formula  symmetry  theory  root mean square Fermi speed [×10⁶ m/s]  coupling weighted logarithmic mean phonon energy [meV]  coupling weighted root mean square phonon energy [meV]  lambda times mean square phonon energy [meV²]  phonon energy below which half of lambda lies [meV]  highest phonon energy [meV]
NiBi2  C2/m, monoclinic  DFT-r2SCAN  0.59  8.0  10  55  7.9  26
Nb4AlC3  P63/mmc  DFT-r2SCAN  0.41  30  42  650  25  82
fluorite-type cobalt disilicide  -  DFT-r2SCAN  0.80  27  34  440  33  49
W  Im-3m  PBEsol + SOC  0.89  19  20  99  20  28
TbNi2Si2  I4/mmm, tetragonal  DFT-r2SCAN  0.47  20  26  280  18  48